Computed values

crystal	symmetry	system	theory	remark	result
Li₃Zn₂SbO₆	#12	Sb vacancy defect, growth conditions most conducive to defect formation	r2SCAN with HSE06 band edges	-	formation energy with Fermi level at valence band top (charge -1) 8.24 eV; formation energy with Fermi level at valence band top (charge -4) 14.40 eV; formation energy with Fermi level at valence band top (charge -5) 17.14 eV
Sr₅CaAl₂O₈F₂	#42	F vacancy defect, growth conditions most conducive to defect formation	r2SCAN with HSE06 band edges	-	formation energy with Fermi level at valence band top (charge +1) -2.64 eV; formation energy with Fermi level at valence band top (charge 0) 0.86 eV; formation energy with Fermi level at valence band top (charge -1) 5.67 eV
SrMg₃TiN₄	#88	Mg on the Sr site, growth conditions most conducive to defect formation	r2SCAN with HSE06 band edges	-	formation energy with Fermi level at valence band top (charge +1) 1.43 eV; formation energy with Fermi level at valence band top (charge 0) 1.71 eV; formation energy with Fermi level at valence band top (charge -1) 5.02 eV; formation energy with Fermi level at valence band top (charge -2) 8.62 eV
Al2AsP	P-4m2	Al vacancy, in the growth that favours it most	r2SCAN with HSE06 band edges	further charges may be stable	formation energy with Fermi level at valence band top (charge +3) 1.51 eV; formation energy with Fermi level at valence band top (charge +2) 2.16 eV; formation energy with Fermi level at valence band top (charge +1) 2.67 eV; formation energy with Fermi level at valence band top (charge 0) 3.62 eV; formation energy with Fermi level at valence band top (charge -1) 4.53 eV; formation energy with Fermi level at valence band top (charge -2) 5.67 eV
WO(P₂O₇)	#12	F substitutional on O, Wyckoff position 4i (0.01, 0, 0.76), at the chemical potential limit that most favours the defect	r2SCAN+rVV10 with HSE06 band edges	further charges may be stable; Its formation energy is below zero at every Fermi level, so either the crystal takes up this defect in bulk, or a competing phase that would limit it isn't listed	formation energy with Fermi level at valence band top (charge +1) -2.63 eV; formation energy with Fermi level at valence band top (charge 0) -0.12 eV
LiCl·H₂O	#63	native H interstitial, growth conditions most conducive to defect formation	r2SCAN with HSE06 band edges	-	formation energy with Fermi level at valence band top (charge +1) -1.41 eV; formation energy with Fermi level at valence band top (charge -1) 6.01 eV
Cd₂ZnSe₃	#44	Zn on the Cd site, growth conditions most conducive to defect formation	r2SCAN+rVV10 with HSE06 band edges	-	formation energy with Fermi level at valence band top (charge 0) 0.04 eV
SiS₂	#14	Mn substitutional on Si, growth conditions most conducive to defect formation	r2SCAN+rVV10 with HSE06 band edges	-	formation energy with Fermi level at valence band top (charge 0) 1.37 eV; formation energy with Fermi level at valence band top (charge -1) 3.14 eV; formation energy with Fermi level at valence band top (charge -2) 6.13 eV
olivine-type Ca₂SiS₄	-	S on the Si site, growth conditions most conducive to defect formation	r2SCAN with HSE06 band edges	-	formation energy with Fermi level at valence band top (charge -4) 13.77 eV
Cu₃NbSe₂S₂	#35	Se vacancy defect, growth conditions most conducive to defect formation	r2SCAN with HSE06 band edges	-	formation energy with Fermi level at valence band top (charge +2) 2.48 eV; formation energy with Fermi level at valence band top (charge +1) 2.18 eV; formation energy with Fermi level at valence band top (charge 0) 3.24 eV; formation energy with Fermi level at valence band top (charge -1) 5.29 eV; formation energy with Fermi level at valence band top (charge -2) 8.04 eV
ordered Sb₂Se₁.₅S₁.₅	#26	native Se interstitial, growth conditions most conducive to defect formation	r2SCAN+rVV10 with HSE06 band edges	further charges may be stable	formation energy with Fermi level at valence band top (charge +4) -0.45 eV; formation energy with Fermi level at valence band top (charge +3) -0.36 eV; formation energy with Fermi level at valence band top (charge +2) 0.26 eV; formation energy with Fermi level at valence band top (charge +1) 1.13 eV
Cu₂CdSnTe₂S₂	#42	N substitutional on Te, growth conditions most conducive to defect formation	r2SCAN+rVV10 with HSE06 band edges	-	formation energy with Fermi level at valence band top (charge 0) 2.96 eV; formation energy with Fermi level at valence band top (charge -1) 2.99 eV
cotunnite-type CaH2	Pnma	interstitial H, in the growth that favours it most	r2SCAN with HSE06 band edges	-	formation energy with Fermi level at valence band top (charge +1) -0.41 eV; formation energy with Fermi level at valence band top (charge 0) 2.54 eV; formation energy with Fermi level at valence band top (charge -1) 4.32 eV
AlTaO₄	#12	Ta vacancy defect, growth conditions most conducive to defect formation	r2SCAN with HSE06 band edges	-	formation energy with Fermi level at valence band top (charge +2) 5.26 eV; formation energy with Fermi level at valence band top (charge +1) 6.21 eV; formation energy with Fermi level at valence band top (charge 0) 7.50 eV; formation energy with Fermi level at valence band top (charge -1) 9.38 eV; formation energy with Fermi level at valence band top (charge -2) 12.32 eV
Ca4(CN2)N2	Pnma	interstitial Ca, in the growth that favours it most	r2SCAN with HSE06 band edges	further charges may be stable	formation energy with Fermi level at valence band top (charge +1) 1.77 eV; formation energy with Fermi level at valence band top (charge 0) 3.26 eV
MgGeP₂	#122	P vacancy defect, growth conditions most conducive to defect formation	r2SCAN with HSE06 band edges	further charges may be stable	formation energy with Fermi level at valence band top (charge +3) 1.40 eV; formation energy with Fermi level at valence band top (charge +2) 1.46 eV; formation energy with Fermi level at valence band top (charge +1) 1.49 eV; formation energy with Fermi level at valence band top (charge 0) 2.23 eV; formation energy with Fermi level at valence band top (charge -1) 3.32 eV; formation energy with Fermi level at valence band top (charge -2) 5.73 eV
wolframite-type ScNbO₄	-	Mg substitutional on Sc, growth conditions most conducive to defect formation	r2SCAN with HSE06 band edges	further charges may be stable	formation energy with Fermi level at valence band top (charge +3) -0.64 eV; formation energy with Fermi level at valence band top (charge +1) 0.94 eV; formation energy with Fermi level at valence band top (charge 0) 1.70 eV; formation energy with Fermi level at valence band top (charge -1) 2.64 eV
Cu2MgSnSe4	I-4	interstitial H, in the growth that favours it most	r2SCAN with HSE06 band edges	further charges may be stable	formation energy with Fermi level at valence band top (charge +1) 0.95 eV; formation energy with Fermi level at valence band top (charge -1) 2.83 eV
tetragonal double perovskite Sr₂GaSbO₆	-	Ga vacancy defect, growth conditions most conducive to defect formation	r2SCAN with HSE06 band edges	-	formation energy with Fermi level at valence band top (charge +3) 3.11 eV; formation energy with Fermi level at valence band top (charge +1) 4.49 eV; formation energy with Fermi level at valence band top (charge 0) 5.58 eV; formation energy with Fermi level at valence band top (charge -2) 7.87 eV; formation energy with Fermi level at valence band top (charge -3) 9.40 eV
Zn2TeSe	P-4m2	N on Te's site, in the growth that favours it most	r2SCAN+rVV10 with HSE06 band edges	-	formation energy with Fermi level at valence band top (charge 0) 2.39 eV; formation energy with Fermi level at valence band top (charge -1) 2.46 eV
Hg₂CdZnS₄	#121	In substitutional on Cd, growth conditions most conducive to defect formation	r2SCAN with HSE06 band edges	-	formation energy with Fermi level at valence band top (charge +1) -1.07 eV; formation energy with Fermi level at valence band top (charge 0) 0.29 eV
AgAlO₂	#33	Sr substitutional on Ag, at the chemical potentials of the host's decomposition phases	r2SCAN with HSE06 band edges	-	formation energy with Fermi level at valence band top (charge +1) -0.53 eV
MgCd₂S₃	#44	Cd vacancy defect, growth conditions most conducive to defect formation	r2SCAN with HSE06 band edges	further charges may be stable	formation energy with Fermi level at valence band top (charge +4) 1.27 eV; formation energy with Fermi level at valence band top (charge +3) 1.25 eV; formation energy with Fermi level at valence band top (charge +2) 1.25 eV; formation energy with Fermi level at valence band top (charge +1) 2.42 eV; formation energy with Fermi level at valence band top (charge 0) 2.88 eV; formation energy with Fermi level at valence band top (charge -1) 3.65 eV
Ba₃Ga₂O₆	#139	O vacancy defect, 8g (0, 0.5, 0.09), in the defect's most favourable growth limit	r2SCAN with HSE06 band edges	further charges may be stable; The perfect crystal gains by a distortion that a defect or a carrier set off in another calculation, so it is probably unstable at 0 K, and these numbers are for the undistorted form; Its formation energy is below zero at every Fermi level, so either the crystal takes up this defect in bulk, or a competing phase that would limit it isn't listed	formation energy with Fermi level at valence band top (charge +2) -4.92 eV; formation energy with Fermi level at valence band top (charge +1) -2.58 eV; formation energy with Fermi level at valence band top (charge 0) -0.18 eV
W3Te2Se4	P-6m2	F on Se's site, site 2g at 0 0 0.41, in the growth that favours it most	r2SCAN+rVV10 with HSE06 band edges	-	formation energy with Fermi level at valence band top (charge 0) 2.09 eV; formation energy with Fermi level at valence band top (charge -1) 3.24 eV
Bi₆HfO₈(PO₄)₂	#5	O vacancy defect, Wyckoff position 2b at (0, 0.76, 0.5), most favourable chemical potential limit for the defect	r2SCAN with HSE06 band edges	further charges may be stable	formation energy with Fermi level at valence band top (charge +2) -3.76 eV; formation energy with Fermi level at valence band top (charge +1) -0.74 eV; formation energy with Fermi level at valence band top (charge 0) 1.75 eV
Sr₄RhTaO₈	#65	Li substitutional on Sr, 4j position, fractional coordinates 0, 0.15, 0.5, at the defect's most favourable allowed chemical potentials	r2SCAN with HSE06 band edges	further charges may be stable	formation energy with Fermi level at valence band top (charge 0) 1.33 eV; formation energy with Fermi level at valence band top (charge -1) 2.02 eV
Ga₂SiS	#122	S vacancy defect, growth conditions most conducive to defect formation	r2SCAN with HSE06 band edges	further charges may be stable	formation energy with Fermi level at valence band top (charge +2) 0.69 eV; formation energy with Fermi level at valence band top (charge +1) 1.45 eV; formation energy with Fermi level at valence band top (charge 0) 1.85 eV; formation energy with Fermi level at valence band top (charge -1) 3.27 eV; formation energy with Fermi level at valence band top (charge -2) 4.38 eV
BiSb₇Te₁₂	#12	H interstitial, growth conditions most conducive to defect formation	r2SCAN+rVV10 with HSE06 band edges	-	formation energy with Fermi level at valence band top (charge +1) 1.51 eV; formation energy with Fermi level at valence band top (charge -1) 2.20 eV
CsNO₂	#152	K substitutional on Cs, at the chemical potentials of the host's decomposition phases	r2SCAN with HSE06 band edges	-	formation energy with Fermi level at valence band top (charge +1) -1.08 eV; formation energy with Fermi level at valence band top (charge 0) 0.37 eV
β-Si₃N₄	-	Ge substitutional on Si, growth conditions most conducive to defect formation	r2SCAN with HSE06 band edges	-	formation energy with Fermi level at valence band top (charge 0) 1.20 eV; formation energy with Fermi level at valence band top (charge -1) 6.75 eV; formation energy with Fermi level at valence band top (charge -2) 10.54 eV
LiNbO3-type ZnTiO₃	#161	Zn vacancy defect, growth conditions most conducive to defect formation	r2SCAN with HSE06 band edges	-	formation energy with Fermi level at valence band top (charge +1) 2.65 eV; formation energy with Fermi level at valence band top (charge -2) 5.42 eV